DFT results

HISS run on MnSn (space group P213) finished: unit-cell volume = 174.1 Å³, number of atoms in the cell = 8
r2SCAN run on CdTe finished: unit cell volume = 282.0 Å³, number of formula units Z = 4
PBEsol run on K4CdCl6 (space group R-3c) finished: unit cell volume (hexagonal axes, 66 atoms) = 1850 Å³
r2SCAN run on BaSr2Ga (space group P4/mmm) finished: conventional cell volume (4 atoms) = 174.8 Å³
PET-OMAD-S (machine-learned potential) run on WRh (space group Pmma) finished: cell volume V = 57.78 Å³, number of formula units Z = 2
r2SCAN run on CsCd4As3 (space group P4/mmm) finished: unit cell volume (8 atoms) = 224.6 Å³, volume per atom = 28.08 Å³
r2SCAN run on Sc4Mo5C9 (space group P6_3/mmc) finished: unit cell volume (Z = 2) = 395.6 Å³
N12-SX run on RhNi3Al4 (space group P4/mmm) finished: unit cell volume (Z = 1) = 97.15 Å³, volume per atom = 12.14 Å³
r2SCAN run on La5Si2IF (space group C2/c) finished: unit cell volume = 1037 Å³, number of atoms in the cell = 36
r²SCAN+rVV10 run on SnMo3SiN5 (space group P1) finished: unit cell volume (60 atoms) = 778.8 Å³
r2SCAN run on CsLa2AgHgTe5 (space group P2_1/c) finished: unit-cell volume (40 atoms) = 1497 Å³, volume per atom = 37.43 Å³
optB86b-vdW run on Na2LiN9 (space group C2/m) finished: volume of the unit cell (24 atoms) = 316.4 Å³
PBE run on GaAlAsSb (space group P3m1) finished: cell volume V = 108.3 Å³, number of atoms in the cell = 4
SevenNet-0 (machine-learned potential) run on ordered W0.5Mo0.5N (space group P-3m1) finished: cell volume V (4 atoms) = 41.17 Å³, volume per atom = 10.29 Å³
r2SCAN run on Nb6Co2BiSb (space group Pm) finished: volume of the conventional unit cell = 182.0 Å³, number of atoms in the cell = 10, volume per atom = 18.20 Å³
PBEsol run on KTlO2 (space group R3m) finished: unit cell volume (hexagonal axes) = 189.3 Å³, number of atoms in the cell = 12
r2SCAN run on Na2PtHg (space group Fm-3m) finished: unit cell volume (16 atoms) = 325.6 Å³
revPBE run on orthorhombic CuGeO3 (remark: it relaxed far from the starting structure) finished: conventional cell volume = 196.0 Å³, number of atoms in the cell = 10, volume per atom = 19.60 Å³
PBEsol run on antiperovskite Sc3AlC (space group Pm-3m) finished: unit-cell volume = 89.39 Å³, number of formula units Z = 1
PBE run on IrNiGe (space group P6_3/mmc) finished: unit cell volume = 82.93 Å³, number of atoms in the cell = 6, volume per atom = 13.82 Å³
r2SCAN run on cubic perovskite BaZrO3 finished: cell volume = 74.42 Å³, number of formula units Z = 1, volume per atom = 14.88 Å³
PBE run on NbMo4 (space group I4/mmm) finished: unit cell volume = 165.8 Å³, number of formula units Z = 2
r2SCAN run on La2Ru2Ga3 (space group P-1) finished: conventional cell volume (7 atoms) = 143.0 Å³
SevenNet-l3i5 (machine-learned potential) run on NiSi (space group P4/mmm) (remark: doubtful: it relaxed to a cell whose proportions differ from the given one's by over 8%) finished: cell volume V = 22.62 Å³, number of formula units Z = 1